First-principles data

- Y2Fe2Ga2C (space group C2/m): DFT (r2SCAN) atomic volume 16.8 Å^3/atom
- Sr6P2NBr3 (space group C2/m): r2SCAN+rVV10 splitting of the top two valence bands 0.07 eV